Task: estimate the r²SCAN+rVV10 result for UFr4Se4 (space group I-42m, No. 121).
Answer: absolute local spin moment on U including SOC 1.73 Bohr magnetons and total spin moment M_spin with spin–orbit coupling (SOC) 1.92 μB per formula unit

Q: What does r²SCAN+U+rVV10 give for TlSn2VBr8 (space group P-1)?
A: The absolute local spin moment on V including SOC is 1.85 Bohr magnetons and the total spin moment M_spin with spin–orbit coupling (SOC) is 2.00 μB per formula unit.

Task: estimate the r2SCAN result for AuHfF6 (space group I4/mmm).
Answer: absolute local spin moment on Au including SOC 0.55 Bohr magnetons and total spin moment M_spin with spin–orbit coupling (SOC) 0.90 μB per formula unit

Q: What does r2SCAN give for NaNpO5P (space group C2/c, No. 15)?
A: The absolute local spin moment on Np including SOC is 2.39 Bohr magnetons and the total spin moment M_spin with spin–orbit coupling (SOC) is 2.88 μB per formula unit.

Q: What does r2SCAN give for IrCa2LiO6 (space group P21/c, No. 14)?
A: The absolute local spin moment on Ir including SOC is 0.68 Bohr magnetons and the total spin moment M_spin with spin–orbit coupling (SOC) is 1.83 μB per formula unit.

Task: estimate the r²SCAN+rVV10 result for Li3Y2PaTe6 (space group C2/m).
Answer: absolute local spin moment on Pa including SOC 1.12 Bohr magnetons

Task: estimate the r2SCAN result for Ba2PuZrO6 (space group Fm-3m).
Answer: absolute local spin moment on Pu including SOC 3.35 Bohr magnetons

Q: What does r²SCAN+rVV10 give for Tl3MnPu2Se6 (space group C2/m)?
A: The absolute local spin moment on Mn including SOC is 4.40 Bohr magnetons, the absolute local spin moment on Pu including SOC is 4.38 Bohr magnetons and the total spin moment M_spin with spin–orbit coupling (SOC) is 13.71 μB per formula unit.